DFT results

PBEsol+DMFT predicts that HfTi$_{3}$CN$_{3}$ [#221] (at the lattice parameters of HfZr$_{3}$CN$_{3}$) has a γ$_{el}$ of 10.264 mJ/(mol K²).
PBEsol+DMFT predicts that manganese aluminium boride MAB phase (Mn2AlB2) ([100] axis strained uniaxially by +1%) has a γ$_{el}$ of 18.985 mJ/(mol K²).
PBEsol+DMFT predicts that the (110) surface of Hf2MoRu [P4/mmm] (4.6 Å film) has a γ$_{el}$ of 14.352 mJ/(mol K²).
PBEsol+DMFT predicts that vanadium monoboride (VB) [#62] has a γ$_{el}$ of 1.412 mJ/(mol K²).
PBEsol+DMFT predicts that Ti$_{4}$WCu$_{3}$ [#123] has a γ$_{el}$ of 47.552 mJ/(mol K²).
PBEsol+DMFT gives V$_{3}$ReW$_{2}$P$_{6}$ [#162] a γ$_{el}$ of 15.72 mJ/(mol K²).
PBEsol+DMFT gives Ta$_{2}$W$_{3}$Nb$_{2}$ [#166] a γ$_{el}$ of 13.797 mJ/(mol K²).
PBEsol+DMFT predicts that Ni$_{4}$Au [#166] (at p = 8 GPa) has a γ$_{el}$ of 112.05 mJ/(mol K²).
PBEsol+DMFT predicts that V$_{2}$Au [#69] has a γ$_{el}$ of 7.956 mJ/(mol K²).
PBEsol+DMFT predicts that RuPtAl2 [P4/mmm] has a γ$_{el}$ of 1.532 mJ/(mol K²).
PBEsol+DMFT predicts that Zr$_{8}$Rh$_{2}$FeNi [#90] ((2+2) SL) has a γ$_{el}$ of 38.77 mJ/(mol K²).
PBEsol+DMFT predicts that Ba$_{2}$PtPdSn$_{4}$ [#38] has a γ$_{el}$ of 6.208 mJ/(mol K²).
PBEsol+DMFT predicts that WMo [#227] has a γ$_{el}$ of 2.544 mJ/(mol K²).
PBEsol+DMFT predicts that Sc$_{2}$Ni$_{2}$Zn [#71] (at p = 2 GPa) has a γ$_{el}$ of 7.920 mJ/(mol K²).
PBEsol+DMFT gives MgCoPt$_{2}$B [#123] a γ$_{el}$ of 3.565 mJ/(mol K²).
PBEsol+DMFT predicts that V4ZnC2As [P-6m2] has a γ$_{el}$ of 11.200 mJ/(mol K²).
PBEsol+DMFT gives a (110) slab of PdIrTe$_{3}$ [#36] (8.0 Å thick) a γ$_{el}$ of 7.495 mJ/(mol K²).
PBEsol+DMFT gives TiNiIn5 [P4/mmm] a γ$_{el}$ of 12.054 mJ/(mol K²).
PBEsol+DMFT predicts that the (110) surface of Zr4FeCu3 [P4/mmm] (6.8 Å film) has a γ$_{el}$ of 19.560 mJ/(mol K²).
PBEsol+DMFT gives Zr$_{2}$IrRu$_{3}$ [#166] a γ$_{el}$ of 24.576 mJ/(mol K²).
PBEsol+DMFT predicts that Mo2N [R-3m] (at 8 GPa) has a γ$_{el}$ of 4.686 mJ/(mol K²).
PBEsol+DMFT gives Ti$_{2}$Cr$_{6}$C$_{4}$AsP$_{3}$ [#8] a γ$_{el}$ of 80.94 mJ/(mol K²).
PBEsol+DMFT predicts that Mo2Al [Fmmm] has a γ$_{el}$ of 4.989 mJ/(mol K²).
PBEsol+DMFT gives RuSn$_{2}$ [#140] a γ$_{el}$ of 5.250 mJ/(mol K²).